Computed values

orthorhombic Sb2Se3 in Pnma, electrons; r2SCAN + SOC (remark: The undoped crystal's own electrons and holes change the coefficient by 10 μV/K or more up to 10¹⁸ per cm³ at 900 K, and the second set's often at heavier doping and lower temperature too. Those values hang on the gap, and on giving electrons and holes the same relaxation time. r2SCAN usually makes a gap too narrow. HSE06 gives these bands a gap of 1.31 eV); thermopower S with 1e+18 carriers/cm³ at 900 K: -565 uV/K; thermopower S with 1e+19 carriers/cm³ at 900 K: -442 uV/K; thermopower S with 1e+20 carriers/cm³ at 900 K: -248 uV/K; thermopower S with 1e+21 carriers/cm³ at 900 K: -84 uV/K
rock-salt PbSe in Fm-3m, F on Se's site, in the growth that favours it most; r2SCAN+rVV10 with HSE06 band edges (remark: further charges may be stable); defect formation energy E^f for a mid-gap Fermi level: 0.65 eV
Cs3As2Br6Cl3 in P-3m1, No. 164; r2SCAN+rVV10; electron effective mass for density of states calculations: 0.40 m_e; 300 K effective density of conduction-band states NC: 6.4e+18 per cm³; splitting between the lowest and second-lowest conduction bands: 0.69 eV; hole mass: 1.1 m_e; density-of-states mass md* for holes: 2.3 m_e; 300 K effective density of valence-band states NV: 8.9e+19 per cm³
MgCdZnTe3 in Imm2, (010) surface, 11.2 Å film; LDA; calculated minimum direct band gap: 1.717 eV